{"compound": "MoV2Te6", "space_group": "C2/m", "method": "r2SCAN+rVV10", "Mo NQCC (absolute value) [MHz]": 4.63, "position of the highest-frequency peak in the molybdenum NQR spectrum [MHz]": 1.29}
{"compound": "In3AgIr2Y3", "space_group": "P-62m", "method": "EV93", "D(E) averaged from about 0.2 eV below to about 0.2 eV above EF [states/eV per atom]": 0.638}